Calculated properties

Crystal, Symmetry, Case, Theory, Result
Sc₃HfN₄, No. 65, -, r2SCAN+rVV10, "minimum plasma energy over polarizations 5.08 eV; second-highest principal plasma energy divided by the highest 1; planar-surface αs 46 %; T_vis (daylight, 10 nm thick film) 95 %; quasi-static Q_LSPR (−ε1/ε2) at 633 nm 0.00; optical reflectance for 633 nm light 1 %"
AgZnSe₂, No. 115, -, r2SCAN meta-GGA, "minimum plasma energy over polarizations 0.54 eV; second-highest principal plasma energy divided by the highest 1; planar-surface αs 61 %; T_vis (daylight, 10 nm thick film) 91 %; quasi-static Q_LSPR (−ε1/ε2) at 633 nm 0.00; optical reflectance for 633 nm light 15 %"
MgPtSn, No. 216, "wavelength: 633, thickness: 10", DFT (PBEsol), minimum plasma energy over polarizations 7.21 eV; second-highest principal plasma energy divided by the highest 1; width of the transparency window above the lowest plasmon 0.00 eV; optical reflectance for 633 nm light 84 %; quasi-static Q_LSPR (−ε1/ε2) at 633 nm 2.85; L* value 87
Ba₃ScTe₅, No. 193, -, r2SCAN+rVV10, "minimum plasma energy over polarizations 0.17 eV; second-highest principal plasma energy divided by the highest 0.04; planar-surface αs 67 %; T_vis (daylight, 10 nm thick film) 62 %; quasi-static Q_LSPR (−ε1/ε2) at 633 nm 0.00; optical reflectance for 633 nm light 24 %"
MgTi2WN4, P63/mmc, "wavelength: 633, thickness: 10", DFT (PBEsol), minimum plasma energy over polarizations 3.33 eV; second-highest principal plasma energy divided by the highest 1; optical reflectance for 633 nm light 37 %; quasi-static Q_LSPR (−ε1/ε2) at 633 nm 0.00; L* value 61; a* (CIE 1976 L*a*b*) 8
Ba₆Ti₇Ta₉O₄₂, No. 8, -, r2SCAN meta-GGA, "minimum plasma energy over polarizations 0.85 eV; second-highest principal plasma energy divided by the highest 0.76; planar-surface αs 86 %; T_vis (daylight, 10 nm thick film) 93 %; quasi-static Q_LSPR (−ε1/ε2) at 633 nm 0.00; optical reflectance for 633 nm light 15 %"
RbTe₂, No. 139, -, r2SCAN meta-GGA, "minimum plasma energy over polarizations 0.27 eV; second-highest principal plasma energy divided by the highest 1; planar-surface αs 32 %; T_vis (daylight, 10 nm thick film) 82 %; quasi-static Q_LSPR (−ε1/ε2) at 633 nm 11.12; optical reflectance for 633 nm light 68 %"
CaBi₃O₆, No. 148, -, r2SCAN meta-GGA, "minimum plasma energy over polarizations 1.04 eV; second-highest principal plasma energy divided by the highest 0.24; planar-surface αs 74 %; T_vis (daylight, 10 nm thick film) 83 %; quasi-static Q_LSPR (−ε1/ε2) at 633 nm 0.00; optical reflectance for 633 nm light 15 %"